First-principles data

Crystal, Space group, System, Functional, Remark, Result
MgGa3, Pm-3m, -, DFT (r2SCAN), -, K_0 58 GPa
Sr₃InAs₃, Cmce, -, r2SCAN+rVV10, -, number of electrons in occupied 5s states per In atom 1.1; centre of gravity of the occupied In 5s states with respect to the top of the valence band -6.25 eV; number of electrons in occupied 5p states per In atom 2.0; number of electrons in occupied 4s states per As atom 1.7; centre of gravity of the occupied As 4s states with respect to the top of the valence band -9.73 eV; number of electrons in occupied 4p states per As atom 4.5
ZrMo₇(211) slab, P4/mmm, -, DFT (r2SCAN), -, workfunction 3.72 eV
ScCo₃C, Pm3̄m, -, DFT (r2SCAN), -, crystal density 6.90 g/cm³; energy relative to competing phases 84 meV per atom; atomization energy per atom 5.34 eV per atom; N(E_F) 0.45 per eV per atom
higher manganese silicide Mn₄Si₇, -, uniaxial strain ε = -0.8% along [001], DFT (r2SCAN), doubtful, average electronic part of the relative permittivity 24.81; directionally averaged long-wavelength refractive index 4.981
sinnerite (Cu₆As₄S₉), -, "Ge substitutional on As, 1a site at (0.26, 0.75, 1.0)", hybrid DFT (HSE06), -, (−1/0) defect level above the top of the valence band 0.04 eV; (−1/0) defect level below the bottom of the conduction band 1.07 eV
KO₃Br, R3m, -, HSE06@PBE, -, calculated E_g 5.01 eV
YRh2GaGe, P4/nmm, -, DFT (PBEsol), -, density of states N(E) averaged over approximately E_F ± 0.2 eV 0.613 states/eV per atom